DFT results

Rb4Pb3P4S15 (#1) by DFT-r2SCAN -> unit cell volume 741.0 Å³, number of formula units Z 1, volume per atom 28.50 Å³
ZnHfO3 (#12) by SevenNet-l3i5+D3(BJ) (machine-learned potential) -> volume of the conventional unit cell 249.1 Å³, number of atoms in the cell 20
PbTiS2 (#166) by DFT-r2SCAN -> conventional cell volume (hexagonal axes, 12 atoms) 268.6 Å³
CdGa2Se2Te2 (C2) by DFT-PBEsol -> cell volume 397.0 Å³, number of atoms in the cell 14
La3Tl3S3TeSe2 (#8) by PET-OMat-S (machine-learned potential) -> cell volume V 775.2 Å³, number of formula units Z 2
Ba(N3)2 (#70) by DFT-HSE06 -> conventional cell volume 984.5 Å³, number of formula units Z 8
HfTiMoCu (#99) by DFT-r2SCAN -> unit-cell volume (4 atoms) 65.28 Å³
SrNiO2 (P4/mmm) by PET-OMat-S (machine-learned potential) -> unit cell volume (4 atoms) 54.25 Å³
BaMnSO (#11) by DFT-r2SCAN -> unit-cell volume 161.4 Å³, number of atoms in the cell 8
Sc2PdZn (#123) by MACE-MPA-0 (machine-learned potential) -> cell volume 73.53 Å³, number of formula units Z 1
SrCaAuAs (#216) by DFT (LDA) -> volume of the conventional unit cell 378.3 Å³, number of formula units Z 4, volume per atom 23.64 Å³
PdNi3 (#123) by PW91 -> unit cell volume (Z = 1) 48.48 Å³
ZrTaNb4Sn2 (#115) by DFT-r2SCAN -> unit cell volume 153.7 Å³, number of formula units Z 1
ErNi9Al2 (#123) by DFT-PBE -> unit cell volume (12 atoms) 145.3 Å³
YPtP2 (#119) by WC -> unit cell volume 147.0 Å³, number of atoms in the cell 8
BeAl2S4 (#82) by r²SCAN+rVV10 -> unit cell volume (Z = 2) 264.6 Å³
calcite-type VBO3 by DFT-HSE06 -> cell volume (hexagonal axes, 30 atoms) 268.2 Å³, volume per atom 8.940 Å³
W3Mo2 (#69) by PET-MAD-S 1.6 (machine-learned potential) -> unit cell volume 318.0 Å³, number of formula units Z 4, volume per atom 15.90 Å³
CdHgZn2Te4 (#111) by DFT (LDA) -> conventional cell volume (8 atoms) 243.1 Å³
Ni2SSe (P-6m2) by r²SCAN+rVV10 -> unit cell volume 56.20 Å³, number of formula units Z 1, volume per atom 14.05 Å³
Al5Ga3 (C2/m) by DFT-PBEsol -> unit-cell volume (16 atoms) 268.4 Å³
Ba2SiSb6 (#15) by DFT-r2SCAN -> cell volume 1254 Å³, number of formula units Z 4
Sr2IrPtC2 (Pmmm) by DFT-HSE06 -> cell volume V 119.2 Å³, number of atoms in the cell 6
BaSrLaAlO5 (Pnma) by DFT-HSE06 -> conventional cell volume 549.0 Å³, number of formula units Z 4
TiTaCo6 (#25) by EAM (force field) (remark: doubtful: it relaxed to a cell whose proportions differ from the given one's by over 8%) -> cell volume V (Z = 1) 99.41 Å³
Sr3Cr2O8 (#166) by DFT-HSE06 -> cell volume (hexagonal axes, 39 atoms) 542.1 Å³
MgCd2HgSe4 (#121) by DFT (LDA) -> unit cell volume (16 atoms) 435.6 Å³
Lu2Rh5B4 (#69) by PET-OMAD-S (machine-learned potential) -> unit cell volume 570.6 Å³, number of atoms in the cell 44
MoSeTe (#62) by rVV10 -> unit-cell volume 291.4 Å³, number of atoms in the cell 12, volume per atom 24.28 Å³
LaBiO2 (P-1) by r²SCAN+rVV10 -> unit-cell volume 509.5 Å³, number of formula units Z 6, volume per atom 21.23 Å³
Mo2AsN (#187) by PET-OMAD-S (machine-learned potential) -> volume of the conventional unit cell 50.47 Å³, number of atoms in the cell 4
InAlAsSb (#6) by DFT-PBE -> volume of the unit cell 237.8 Å³, number of formula units Z 2, volume per atom 29.72 Å³